Simulation summary

Compound & Space group & Case & Theory & Remark & Result \\
\hline
Cd3BeO4 & #31 & - & r2SCAN meta-GGA & - & constant-volume heat capacity at 50 K 41.6 J/(mol K); constant-volume heat capacity at 100 K 73.6 J/(mol K); constant-volume heat capacity at 200 K 124.8 J/(mol K); constant-volume heat capacity at 298 K 155.2 J/(mol K); constant-volume heat capacity at 600 K 185.6 J/(mol K); constant-volume heat capacity at 1000 K 194.4 J/(mol K) \\
PrNi2Sn2 & I4/mmm & - & r2SCAN meta-GGA & 4f levels left out & energy above the ground-state hull 45 meV per atom; DOS at E_F 0.68 per eV per atom; γ_bare 8.00 mJ/(mol K²); calculated density 8.07 g/cm3; E_form (SOC) -0.501 eV atom⁻¹ \\
Sc2NiGe2 & #127 & - & r2SCAN meta-GGA & - & energy above the ground-state hull 93 meV per atom; cohesive energy 4.87 eV atom⁻¹; DOS at E_F 0.45 per eV per atom; γ_bare 5.35 mJ/(mol K²); calculated density 5.80 g/cm3 \\
MgY2Ni9 & #160 & - & PBEsol+DMFT & - & γ 71.56 mJ/(mol K²) \\
Cu2Au3 & #139 & - & r2SCAN meta-GGA & - & energy above the ground-state hull 0.0 meV per atom; cohesive energy 3.66 eV atom⁻¹; DOS at E_F 0.28 per eV per atom; γ_bare 3.30 mJ/(mol K²); calculated density 15.74 g/cm3; E_form (SOC) -0.059 eV atom⁻¹ \\
RuFeCo4 & #47 & - & PBEsol+DMFT & - & γ 42.942 mJ/(mol K²) \\
ScTiCu & #189 & - & PBEsol+DMFT & - & γ 15.507 mJ/(mol K²) \\
Ag2PbAuCl8 & #10 & - & r2SCAN+rVV10 & - & energy above the ground-state hull 86 meV per atom; cohesive energy 2.69 eV atom⁻¹; DOS at E_F 0.33 per eV per atom; γ_bare 9.5 mJ/(mol K²); calculated density 4.75 g/cm3; E_form (SOC) -0.690 eV atom⁻¹ \\
TaRu2Rh & #123 & - & r2SCAN meta-GGA & - & energy above the ground-state hull 40 meV per atom; cohesive energy 6.85 eV atom⁻¹; DOS at E_F 0.93 per eV per atom; γ_bare 8.72 mJ/(mol K²); calculated density 13.94 g/cm3; E_form (SOC) -0.357 eV atom⁻¹ \\
Ag2TeS & Cmc21 & - & r2SCAN+rVV10 & - & vibrational entropy at 50 K 40.0 J/(mol K); vibrational entropy at 100 K 84.0 J/(mol K); vibrational entropy at 200 K 142.8 J/(mol K); vibrational entropy at 298 K 180.4 J/(mol K); vibrational entropy at 600 K 248.8 J/(mol K); vibrational entropy at 1000 K 299.2 J/(mol K) \\
V4MnIr5 & P4/mmm & - & PBEsol+DMFT & - & γ 42.47 mJ/(mol K²) \\
HfNi3 & Pm-3m & on the lattice of HfIr3 & PBEsol+DMFT & - & γ 6.092 mJ/(mol K²) \\